Simulation summary

According to CHGNet 0.3.0+D3(BJ) (machine-learned potential), monoclinic MgSb₂O₆ (space group C2/m, #12) has a bulk modulus B0 of 107 GPa.